compound, space group, system, theory, remark, result, measured
LiLuF4, P21/c, -, hybrid DFT (HSE06), -, theoretical least direct gap 9.46 eV, "LiLuF4 (scheelite, I41/a): band gap 10.4 eV (single crystal)"
Ca4SOF4, C2/m, -, DFT-PBEsol, without LO-TO splitting, highest zone-center phonon frequency 369 cm⁻¹, -
SrMgZn2Ge2, P-3m1, -1.6% biaxial strain in the (0001) plane, PET-MAD-S 1.6 (machine-learned potential), without LO-TO splitting, highest zone-center phonon frequency 238 cm⁻¹, -
tausonite (SrTiO3), -, Ti antisite on the Sr site, hybrid DFT (HSE06), "further charges may be stable; The perfect crystal gains by a distortion that a defect or a carrier set off in another calculation, so it is probably unstable at 0 K, and these numbers are for the undistorted form", transition level above valence band (+2/+1) 2.64 eV; transition level below conduction band (+2/+1) 0.70 eV, -
CuSi64, R-3m, -, DFT (r2SCAN), -, "electrons per atom (filled shells, Cu 3d) 9.7; band centre from the Fermi level (filled shells, Cu 3d) -4.88 eV; electrons per atom (filled shells, Si 3p) 2.8; band centre from the Fermi level (filled shells, Si 3p) -4.59 eV", -
K2USb2Se6, C2/m, -, r2SCAN+rVV10, -, quadrupole coupling size (Sb) 44.6 MHz; highest NQR line (Sb) 12.8 MHz, -
Sr5Sn3, Fmmm, "As substituting for Sn (8-fold site), 1 in 12", DFT-PBEsol, -, substitution energy -0.53 eV, -
CuP3, R3m, no spin, r2SCAN+rVV10, -, volume 17.4 Å³ per atom, -
Zr2O(PO4)2, Cmce, at 600 K, DFT (r2SCAN), -, median free path (heat carriers) 11 nm; median speed (heat carriers) 3.4 km/s; median lifetime (heat carriers) 2.1 ps, -
Au3Sn2Bi2, C2/m, -, r2SCAN+rVV10, "metallic, and in good metals electrons carry most of the heat", bulk over shear modulus 3.30; longitudinal sound speed 2.92 km/s; transverse sound speed 1.36 km/s; mean sound speed 1.53 km/s; Debye temperature 155 K; minimum lattice thermal conductivity 0.36 W/(m K), -
KBaNbS4, Pnma, -, r2SCAN+rVV10, -, electron density of states mass 3.1 m_e; effective density of conduction states at 300 K 1.3e+20 per cm³; distance to the next conduction band 0.00 eV; hole mass 1.2 m_e; hole density of states mass 1.4 m_e; effective density of valence states at 300 K 4.1e+19 per cm³, -
BaIr4S8, C2/m, -, r2SCAN with spin–orbit coupling, "The undoped crystal's own electrons and holes change the coefficient by 10 μV/K or more up to 10¹⁹ per cm³ at 900 K, and the second set's often at heavier doping and lower temperature too. Those values hang on the gap, and on giving electrons and holes the same relaxation time. r2SCAN usually makes a gap too narrow. HSE06 gives these bands a gap of 1.61 eV", undoped Seebeck coefficient with scattering by density of states (600 K) -305 μV/K; undoped Seebeck coefficient with scattering by density of states (900 K) -189 μV/K, -
amorphous Al50N50, -, Cu at an interstitial site, hybrid DFT (HSE06), this method missed its lab check in oxides; a learned potential made the glass; often inside a band, standard deviation over sites of the vertical level above valence band (charge +1 to +2) 0.43 eV, -
ZnNiMnF6, P-31c, -, r2SCAN+U, -, magnetisation 0.33 T, -
PdGa, P213, (100) facet, DFT (r2SCAN), -, adsorption energy of whole H2 in r2SCAN -0.16 eV, -
Nb2Ni, Fmmm, Fmm2 order, optPBE-vdW, -, theoretical band gap 0.00 eV, -